Simulation summary

Formula	Space group	Case	Theory	Remark	Result	observed
Co3Mn(PO4)4	Pm	-	r²SCAN+U	-	calculated Eg (direct) 0.97 eV	-
Ag4Mg2Ba3	C2/m	-	DFT (r2SCAN)	-	reflectivity (450 nm) 56 %; reflectivity (550 nm) 68 %; reflectivity (633 nm) 69 %; reflectivity (650 nm) 68 %	-
In2Pd4La	I4/mmm	-	DFT (r2SCAN)	-	TCR at room temperature 0.34 % per K; volume resistivity at 77 K 3.2 uOhm cm; electrical resistivity ρ at room temperature of a 8 nm wire oriented along the most favourable of the three axes 26 uOhm cm; current-weighted carrier mean free path ℓ (300 K) 9.1 nm; Drude scattering time τ at room temperature 11 fs; electronic thermal conductivity LσT at room temperature (Wiedemann–Franz) 47 W/m-K	-
CoLu2B6	Pbam	-	DFT (r2SCAN)	-	2p orbital population per B atom (occupied states) 2.5; occupied B 2p band center relative to the Fermi level -4.38 eV	-
BiSbTe3	P2/m	hole carriers	r²SCAN with spin–orbit coupling	The undoped crystal's own electrons and holes change the coefficient by 10 μV/K or more up to 10¹⁹ per cm³ at 300 K, up to 10²⁰ at 600 K and up to 10²⁰ at 900 K, and the second set's often at heavier doping and lower temperature too. Those values hang on the gap, and on giving electrons and holes the same relaxation time. r2SCAN usually makes a gap too narrow. HSE06 gives these bands a gap of 0.12 eV	absolute Seebeck coefficient S(T = 600 K) at doping level N = 1e+18 cm⁻³ 53 μV K⁻¹; absolute Seebeck coefficient S(T = 600 K) at doping level N = 1e+19 cm⁻³ 114 μV K⁻¹; absolute Seebeck coefficient S(T = 600 K) at doping level N = 1e+20 cm⁻³ 178 μV K⁻¹	-
Cd4TeSe3	Pmm2	-	hybrid DFT (HSE06)	-	calculated Eg (direct) 1.28 eV	-
ZrLaO2	P-4m2	-	DFT (r2SCAN)	the magnetic order is undecided	highest magnetic moment on any atom 0.06 μB; μ_0M_s 0.04 T; magnitude of the spin polarisation P at the Fermi energy 63 %	-
beta-strontium cyanamide	-	vacant N site (Vac_N)	r²SCAN with HSE06 band edges	-	E(0/+1) - E_VBM 3.57 eV; E_CBM - E(0/+1) 0.81 eV; E(-1/0) - E_VBM 4.26 eV; E_CBM - E(-1/0) 0.12 eV	-
VAl2Sr3O9	P-3m1	-	DFT (r2SCAN)	-	calculated band-gap energy 0.00 eV	-
CuBa2O4	I4/mmm	(001) facet, film thickness 6.4 Å	hybrid DFT (HSE06)	doubtful	work function 3.58 eV	-
TaAlPb2O6	Fm-3m	at p = 6 GPa	DFT (r2SCAN)	-	volume per atom 11.7 Å³/atom	-
BaSnO3 (barium stannate)	C2/m	-	DFT (r2SCAN)	-	avg. NN distance at the Ba site (6 neighbors) 2.706 Å	-
Zr2B	Cmcm	-	DFT (r2SCAN)	-	shear modulus 77.7 GPa; elastic modulus 192 GPa; Poisson ratio (ν) 0.24; mass per unit volume 6.34 g/cc; bulk modulus under hydrostatic loading 118 GPa; universal anisotropy factor AU 0.67	-
PtSr2Ba3	Immm	-	v2-sregTM	-	DOS near EF (about ±0.2 eV) 1.044 states/eV per atom	-
Co2PdGe2	P4/mbm	-	GAM	-	volume per atom 12.7 Å³/atom	-
PdSeO3 (palladium selenite)	C2/m	-	r²SCAN with spin–orbit coupling	The undoped crystal's own electrons and holes change the coefficient by 10 μV/K or more up to 10¹⁸ per cm³ at 600 K and up to 10¹⁹ at 900 K, and the second set's often at heavier doping and lower temperature too. Those values, of which some even have their sign reversed, hang on the gap, and on giving electrons and holes the same relaxation time. r2SCAN usually makes a gap too narrow. HSE06 gives these bands a gap of 2.18 eV	intrinsic electrical conductivity divided by the relaxation time at 600 K 0.011 ×10¹⁸ per Ω m s; intrinsic electrical conductivity divided by the relaxation time at 900 K 0.18 ×10¹⁸ per Ω m s	-
C5H6S4	C2/c	-	r²SCAN+rVV10	-	Pugh's ratio B/G 2.42; longitudinal sound velocity 3.17 km s⁻¹; shear sound velocity 1.64 km s⁻¹; mean sound velocity vm 1.84 km s⁻¹; Debye temperature θD 233 K; κ_min 0.65 W/m-K	-
high-pressure clinoenstatite (magnesium metasilicate)	-	+1% isotropic strain within the (100) plane	hybrid DFT (HSE06)	-	calculated band-gap energy 6.48 eV	unstrained MgSiO3 (enstatite, Pbca): band gap 8.8 eV (300 K, normal-incidence specular reflectance)
ZnPdRhZr	I-4m2	-	DFT (r2SCAN)	-	electric field gradient Vzz at Zr -1.37 ×10²¹ V/m²; ηQ(Zr) 0.00; magnitude of e²qQ/h at the Zr site 5.81 MHz; highest NQR transition frequency for Zr 1.74 MHz; electric field gradient Vzz at Rh 1.98 ×10²¹ V/m²; ηQ(Rh) 0.00	-
Pd2AuMg	P42/mmc	+1.5% uniaxial strain along [110]	DFT (r2SCAN)	-	volume per atom 16.0 Å³/atom	-
MAX-phase GaTi2C	-	-	DFT (r2SCAN)	-	volume per atom 13.6 Å³/atom	-
Y2CaSi3O10	P-1	-	DFT (r2SCAN)	-	dE_g/dP 31.4 meV/GPa; calculated hydrostatic deformation potential of the gap (dE_g/dlnV) -2.89 eV; calculated derivative of the smallest direct gap with respect to ln V -2.77 eV; bulk modulus under hydrostatic loading 91.9 GPa	-
Cs2AgInCl6 (cesium silver indium chloride)	I4/mmm	Se replacing Cl (Se_Cl), 1 out of 18	hybrid DFT (HSE06)	-	calculated largest gap near EF 1.238 eV; calculated energy gap between occupied and unoccupied states 0.000 eV; total magnetic moment per cell 1 μB; highest spin magnetic moment among all atomic sites 0.685 μB	-
black P	Cmce	-	r²SCAN+rVV10	-	electric field gradient Vzz at P -8.13 ×10²¹ V/m²; ηQ(P) 0.07	-
Pd6AuBi	P4/mmm	-	DFT (r2SCAN)	-	Pd 4d contribution to N(EF) in states per eV per Pd atom 0.70; Au 5d contribution to N(EF) in states per eV per Au atom 0.20; Bi 6s contribution to N(EF) in states per eV per Bi atom 0.13; Bi 6p contribution to N(EF) in states per eV per Bi atom 0.23	-
C14H36Cd2Cl8N6	P-1	-	r²SCAN+rVV10	-	electric field gradient Vzz at Cd 5.29 ×10²¹ V/m²; ηQ(Cd) 0.34	-
PtCaP	Pmc21	-	r²SCAN with spin–orbit coupling	The undoped crystal's own electrons and holes change the coefficient by 10 μV/K or more up to 10²⁰ per cm³ at 300 K, up to 10²⁰ at 600 K and up to 10²¹ at 900 K, and the second set's often at heavier doping and lower temperature too. Those values, of which some even have their sign reversed, hang on the overlap, and on giving electrons and holes the same relaxation time. r2SCAN can close a real gap. HSE06 gives these bands no gap	intrinsic electrical conductivity in the c direction divided by the relaxation time at room temperature 6.1 ×10¹⁸ per Ω m s; intrinsic electrical conductivity in the c direction divided by the relaxation time at 600 K 8.1 ×10¹⁸ per Ω m s; intrinsic electrical conductivity in the c direction divided by the relaxation time at 900 K 12 ×10¹⁸ per Ω m s	-
YRh2 on 3C-SiC (110)	-	-	r²SCAN with HSE06 band edges	this method failed its lab check	φBn 0.65 eV; φBp 1.57 eV	-
Bi2Mg2Eu	P-3m1	-	PBEsol+U	without LO-TO splitting	ω_max(Γ) 219 cm^-1	-
amorphous SiO2	-	O vacancy	hybrid DFT (HSE06)	this method failed its lab check; a learned potential made the glass; HSE06 spreads holes too much in silica; often metastable	standard deviation of the thermodynamic transition level ε(0/-1) with respect to the VBM, over sites 0.28 eV	-
C14H12O2	P-1	-	r²SCAN+rVV10	-	energy above the convex hull 175 meV atom⁻¹; E_coh per atom 5.20 eV per atom; mass per unit volume 1.33 g/cc	-
SnGeS4	P-42c	-	MACE-MPA-0 (machine-learned potential)	-	frequency of the lowest Γ-point optical mode (negative values denote imaginary frequencies) 62.49 cm^-1	-